First-principles data

compound; symmetry; system; method; remark; result
MnPd0.75Ni0.25; P4/mmm, #123; random-alloy phase; r²SCAN; -; "average Mn–Pd bond length 2.69 Å; average Mn–Ni bond length 2.64 Å; mean nearest-neighbour Pd–Pd distance 2.81 Å; average Pd–Ni bond length 2.77 Å; mean nearest-neighbour Ni–Ni distance 2.72 Å"
ordered Sn0.25Si0.75; Cmcm, #63; -; GGA-PBEsol; -; bulk elastic modulus 76 GPa
Ba2GaAsO; P21/m, #11; -; r2SCAN+rVV10; -; "Pugh's ratio B/G 2.45; longitudinal sound velocity 3.49 km s⁻¹; shear sound velocity 1.79 km s⁻¹; mean acoustic wave velocity 2.01 km s⁻¹; ΘD 200 K; lower limit of lattice thermal conductivity 0.44 W/(m·K)"
MgCaGe2P4; I-4, #82; -; r²SCAN; -; average volume per atom 22.9 Å³/atom
LiGe4Se; P-3m1; -; r2SCAN+rVV10; -; average volume per atom 22.1 Å³/atom
body-centered tetragonal In (110) grown on chalcopyrite CaGeN2 (110); -; -; r2SCAN+rVV10; this method failed a lab check: work of separation; work of separation 1.05 J m⁻²
Pd9Pt2Sb; P4/mmm; -; r²SCAN; -; "⟨V_Bader⟩(Pd) 14.8 Å^3; ⟨V_Bader⟩(Pt) 17.2 Å^3; ⟨V_Bader⟩(Sb) 16.4 Å^3"
ordered Ge0.75Si0.25; R3m, #160; In at the Ge position (site 4 of 12), 1/36 substitution; GGA-PBEsol; doubtful: it relaxed to a cell whose proportions differ from the given one's by over 8%; theoretical HOMO-LUMO gap 0.000 eV
C28H28MnN6O12; P-1; -; r2SCAN+rVV10; -; "formation energy relative to the convex hull 161 meV/atom; cohesive energy of the solid 5.07 eV/atom; density ρ 1.67 g/cm^3"
Sr2AgN; Cmcm, #63; -; HSE; -; theoretical energy gap 0.00 eV
ψ-Au3In2; -; -; r²SCAN; -; average volume per atom 21.2 Å³/atom
CdCo2Br6; C2/m, #12; -; r2SCAN+U+rVV10; -; "electron effective mass along the b axis 5.5 m_0; conduction-band effective mass along the [101] axis 6.9 m_0; electron effective mass at 13° from [10−1] 12 m_0"